First-principles data

When C16H14Cl2CuN4S2 (P21/c) is calculated with r2SCAN+rVV10, the local magnetic moment on Cu is 0.57 μB and the local magnetic moment on Cl is 0.09 μB.